Computed values

BLYP gives perovskite neodymium scandate an elastic constant C33 of 265 GPa, an elastic constant C44 of 80.3 GPa and an elastic constant C66 of 95.1 GPa.
PBEsol predicts that Ti2Ag2InGa in P-6m2 has an elastic constant C33 of 185.7 GPa, an elastic constant C44 of 45.95 GPa, a Drude ħω_p (rms average over x, y and z) of 3.916 eV, an intraband plasma frequency ωp (E ∥ ab) of 2.412 eV, a free-carrier plasma energy in the c direction of 5.862 eV and a direction-averaged ρλ of 11.26 10⁻¹⁶ Ω m².
PBEsol predicts that TlGaCl6 in R-3 has an elastic constant C33 of 62.64 GPa, an elastic constant C44 of 21.60 GPa, a Γ-point frequency of the computational cell's topmost phonon branch of 288.2 cm-1, a Poisson's ratio (Hill) of 0.253, a polycrystalline P-wave velocity of 3.403 km s⁻¹ and a transverse acoustic velocity vT in polycrystalline form of 1.958 km s⁻¹.
r²SCAN gives NbPt6Sn in P4/mmm an elastic constant C33 of 315.0 GPa, an elastic constant C44 of 60.42 GPa, a Poisson's ratio (Hill) of 0.361, a polycrystalline P-wave velocity of 4.290 km s⁻¹, a transverse acoustic velocity vT in polycrystalline form of 2.000 km s⁻¹ and a Debye temperature from elastic wave velocities of 265.8 K.